DFT-PBEsol gives ZrTiAl6 in P4/mmm a shear modulus of 90 GPa and a Young's modulus of 212 GPa.